According to PBEsol, ordered Ge0.25Si0.75 (No. 122) has a minimum optical phonon frequency ω_min at the Γ point (imaginary modes negative) of 107.2 cm^-1.
According to PBEsol, ZnSiN2 (No. 122) has a minimum optical phonon frequency ω_min at the Γ point (imaginary modes negative) of 179.0 cm^-1, a relative permittivity εr (electronic contribution, averaged over directions) of 5.226, a κl,avg (300 K) of 53.86 W m-1 K-1, a κph(300 K) perpendicular to the c axis of 52.87 W m-1 K-1, a c-axis component of the lattice thermal conductivity tensor at room temperature of 55.84 W m-1 K-1 and a mean κ_lat of the monoisotopic crystal at room temperature of 56.65 W m-1 K-1.